Computed values

1. NaGe3P3 in Pmc21, at 300 K: r2SCAN intragranular κ_lat along the a axis (grain size 100 nm) 7.0 W/mK, κ_L along b in a single 100 nm grain 0.56 W/mK, intragrain lattice thermal conductivity along c for a grain size of 100 nm 1.3 W/mK
2. monoclinic Bi3O4F in P2/c, negative charge carriers (e⁻): HSE06+SOC thermopower at 900 K for a doping level of 1e+18 cm⁻³ -620 μV/K, thermopower at 900 K for a doping level of 1e+19 cm⁻³ -424 μV/K, thermopower at 900 K for a doping level of 1e+20 cm⁻³ -241 μV/K, thermopower at 900 K for a doping level of 1e+21 cm⁻³ -111 μV/K
3. orthorhombic MnFe3In2O9 in Cmcm: r²SCAN+U+rVV10, by a search for non-collinear orders net magnetic moment (non-collinear calculation) 3.02 μB per formula unit
4. C14H28CoN2O12 in P-1: r²SCAN+U+rVV10 C24 0.6 GPa, C25 -5.2 GPa, C26 4.0 GPa, C34 -24.2 GPa, C35 -11.8 GPa, C36 8.4 GPa
5. monoclinic Cu3Ga8Ge4 in C2: LDA near-Fermi-level density of states (DOS, window half-width ≈ 0.4 eV) 0.312 states/eV per atom
6. tetragonal ZnGe2P2 in P-4: r²SCAN+rVV10 mass per unit volume 4.46 g cm⁻³, energy relative to competing phases 7 meV atom⁻¹, atomisation energy per atom 3.60 eV atom⁻¹
7. tetragonal Ba2ZrTiN4 in P4mm, under biaxial strain of +2.4% in the (001) plane, other dimensions fixed: DD-RSH-CAM calculated E_gap 2.4 eV
8. InP: BLYP bulk modulus B 49 GPa; vs experimental value: bulk modulus 71 GPa (cubic)
9. In2GaAs3 in C2/m, -2% biaxial strain in the (001) plane: TASK near-Fermi-level density of states (DOS, window half-width ≈ 0.4 eV) 0.259 states/eV per atom
10. monoclinic Rb2NaYCl6 in P2_1/c: r²SCAN+rVV10 electron effective mass 5.00 m_e
11. orthorhombic C4H4Li2O6 in C222_1, 300 K: r²SCAN+rVV10 κ_L along b in a single 100 nm grain 2.6 W/mK
12. MgNb4O10 in P1, at 300 K: r2SCAN intragranular κ_lat along the a axis (grain size 100 nm) 4.1 W/mK, κ_L along b in a single 100 nm grain 4.3 W/mK, intragrain lattice thermal conductivity along c for a grain size of 100 nm 3.5 W/mK
13. tetragonal LaSc2Ag in P4/mmm: r2SCAN width of the hyperbolic frequency range 0.00 eV, average interband contribution to Im(ε) in the 800–2500 nm range 36
14. Y3Sc4InN8 in Cm, neutral Sc-on-Y antisite (site 1 of 3), 32-atom cell, from the pure elements: optB86b-vdW (remark: doubtful: it includes the strain energy of another functional's geometry) defect formation enthalpy ΔH_f -0.4 eV
15. monoclinic Pb2RuCl8 in C2/m: r²SCAN+rVV10 electron effective mass m_e* along the a direction 15 m_e, electron effective mass along b 29 m_e
16. monoclinic PbTi3O7(100)/monoclinic Bi2In4S9(001) heterojunction: r²SCAN+rVV10 with HSE06 band edges valence-band edge of PbTi3O7 above that of Bi2In4S9 -0.86 eV
17. tetragonal La4Pb3GeO4 in I4mm: r2SCAN bulk modulus B 63 GPa
18. monoclinic HgCd2S3 in Cc, 300 K: r²SCAN+rVV10 median free path ℓ of the phonons that carry heat 8.0 nm, median group velocity v_g of the heat carriers 1.4 km s⁻¹, median heat-carrier lifetime 5.8 ps
19. MgPd6Ag5 in Cmmm: r2SCAN worst-axis ρ_0λ 15.1 ×10⁻¹⁶ Ω m²
20. monoclinic Na2Ni2PaS4 in C2/m: HSE06 calculated minimum vertical gap between the valence and conduction bands 0.90 eV, calculated energy gap including spin-orbit interaction 0.86 eV
21. monolayer MoSe2/Y(0001): r²SCAN+rVV10 unrelaxed separation energy per unit area 1.983 J/m^2, interface distance d 2.392 Å, work function Φ of the contact 3.336 eV, vacuum level with the sheet relative to that without it 1.202 eV
22. OsNi6Cu in P4/mmm: HSE12 near-Fermi-level density of states (DOS, window half-width ≈ 0.2 eV) 0.498 states/eV per atom
23. rutile-type TaO2: HSE06 lowest q = 0 optical phonon frequency ν_opt (minus sign if imaginary) 86.41 cm-1
24. Y2NiSn2 in C2/m: r2SCAN density of states at the Fermi level with spin-orbit coupling 0.61 per eV per atom
25. monoclinic Rb2CuV2O4(PO4)2 in P2_1/c: r²SCAN+U magnetisation μ_0M 0.043 T
26. triclinic Pb2ReF8 in P-1: r²SCAN+rVV10 mean-field ordering temperature 6.3 K, Curie–Weiss θ -6.8 K, bandwidth of spin-wave excitations 1.2 meV, maximum spin-wave velocity 0.75 km s⁻¹, slowest spin-wave velocity v_sw 0.09 km s⁻¹
27. rhombohedral La3O3S in R-3, 600 K: r2SCAN frequency at 50% cumulative lattice thermal conductivity 51 cm-1, frequency at 90% cumulative lattice thermal conductivity 103 cm-1
28. monoclinic ScTeSe4 in C2/m: r²SCAN+rVV10 ε_2 at 0.5 eV excluding the intraband (Drude) term 18, ε_2 at 0.75 eV excluding the intraband (Drude) term 9.7, ε_2 at 1 eV excluding the intraband (Drude) term 5.8, ε_2 at 1.25 eV excluding the intraband (Drude) term 4.2, ε_2 at 1.5 eV excluding the intraband (Drude) term 3.5, ε_2 at 2 eV excluding the intraband (Drude) term 5.8
29. RbTmS2 in R-3m: HSE06 (remark: 4f levels left out) calculated minimum vertical gap between the valence and conduction bands 4.07 eV
30. Eu2(C4O4)2(C2O4)·4H2O in P21/c: r²SCAN+rVV10 C44 22.1 GPa, C55 23.0 GPa, C66 18.8 GPa, C15 -8.8 GPa, C25 -10.1 GPa, C35 8.8 GPa
31. orthorhombic W2GeP in Cmm2: OFR2 near-Fermi-level density of states (DOS, window half-width ≈ 0.4 eV) 0.353 states/eV per atom
32. monoclinic CuAl(SO4)2 in C2/m: r2SCAN mass per unit volume 3.13 g cm⁻³